First-principles data

* Cu1 Li1 O2 (space group C2/m, #12): r²SCAN volume of the conventional unit cell (8 atoms) 74.32 Å³, volume per atom 9.290 Å³
* S4 Se1 Te1 Y4 (space group C2/m, #12): BEEF-vdW cell volume V 587.5 Å³, number of formula units Z 2
* In2 Se1 Te1 (space group P6<sub>3</sub>mc, #186): MACE-MPA-0+D3(BJ) (machine-learned potential) cell volume 261.7 Å³, number of atoms in the cell 8
* Cd1 Hg1 Te4 Zn2 (space group R3m, #160): SOGGA conventional cell volume (hexagonal axes) 737.1 Å³, number of atoms in the cell 24, volume per atom 30.71 Å³
* Ba2LaNbO6 (space group I4/m): r²SCAN unit cell volume (Z = 2) 323.6 Å³, volume per atom 16.18 Å³
* Cu1 Fe2 Hf2 (space group C2/c, #15): PET-OMat-S (machine-learned potential) unit cell volume (Z = 4) 306.6 Å³
* Co2 Ge4 Ho2 Zr7 (space group P4/mbm, #127): PBE unit cell volume (Z = 2) 604.2 Å³
* Cl3 Cs1 K2 (space group P-3m1, #164): PET-MAD-S 1.6+D3(BJ) (machine-learned potential) volume of the conventional unit cell 202.4 Å³, number of formula units Z 1
* Cu9 Ga2 Ge1 (space group P4/mmm, #123): r²SCAN cell volume V 146.5 Å³, number of atoms in the cell 12, volume per atom 12.21 Å³
* Rb2SeBr4 (space group I4/mmm): LDA conventional cell volume (Z = 2) 482.8 Å³, volume per atom 34.48 Å³
* Ag1 B1 Hg2 S2 Se2 (space group Pmn2<sub>1</sub>, #31): BEEF-vdW unit cell volume 381.1 Å³, number of formula units Z 2
* Cd1 Ni6 O14 Zn1 (space group R3, #146): HSE06 volume of the unit cell (hexagonal axes) 710.2 Å³, number of atoms in the cell 66